{"formula": "Ba₃CoO₅", "sg": "I4/mcm, tetragonal", "case": "species: O2, start: crystal", "xc": "DFT (r2SCAN)", "energy to give off O2 [eV per molecule]": 4.55, "mass that the first step gives off as O2 [%]": 2.9}
{"formula": "double perovskite NaBa₂OsO₆", "xc": "DFT (r2SCAN)", "energy to give off O2 [eV per molecule]": 4.03, "mass that the first step gives off as O2 [%]": 2.4}